Compound  Space group  Theory  Result
Y4CuO7  C2/m  r2SCAN shifted to the HSE06 gap  refractive index at long wavelengths 2.04; electronic permittivity 4.15; refractive index at 589 nm 2.11; birefringence at long wavelengths 0.340; birefringence at 589 nm 0.462; Abbe number 16
Li2CuBrCl2  Cmc21  r2SCAN shifted to the HSE06 gap  refractive index at long wavelengths 1.72; electronic permittivity 2.96; refractive index at 589 nm 1.75; birefringence at long wavelengths 0.023; birefringence at 589 nm 0.027; Abbe number 38
C6H2N6O2  P21/c  r2SCAN+rVV10 shifted to the HSE06 gap  refractive index at long wavelengths 1.88; electronic permittivity 3.52; refractive index at 589 nm 1.94; birefringence at long wavelengths 0.344; birefringence at 589 nm 0.375; Abbe number 19
C4H6ClN3Zn  P21/c  r2SCAN+rVV10 shifted to the HSE06 gap  refractive index at long wavelengths 1.67; electronic permittivity 2.79; refractive index at 589 nm 1.69; birefringence at long wavelengths 0.104; birefringence at 589 nm 0.110; Abbe number 46
CaMg2VF8  Cmmm  r2SCAN+U shifted to the HSE06 gap  refractive index at long wavelengths 1.44; electronic permittivity 2.07; refractive index at 589 nm 1.45; birefringence at long wavelengths 0.031; birefringence at 589 nm 0.033; Abbe number 90
Cs7Fe2O8  P2_1/c  r2SCAN+U shifted to the HSE06 gap  refractive index at long wavelengths 1.91; electronic permittivity 3.66; refractive index at 589 nm 2.02; birefringence at long wavelengths 0.079; birefringence at 589 nm 0.201; onset of direct absorption at 1 per μm 1.57 eV
ordered RbBr0.8Cl0.2  I4/mmm  r2SCAN+rVV10 shifted to the HSE06 gap  refractive index at long wavelengths 1.59; electronic permittivity 2.53; refractive index at 589 nm 1.61; birefringence at long wavelengths 0.000; birefringence at 589 nm 0.000; Abbe number 40
C8H20Br2CoN4O4  P21/c  r2SCAN+rVV10 shifted to the HSE06 gap  refractive index at long wavelengths 1.61; electronic permittivity 2.59; refractive index at 589 nm 1.63; birefringence at long wavelengths 0.146; birefringence at 589 nm 0.154; Abbe number 49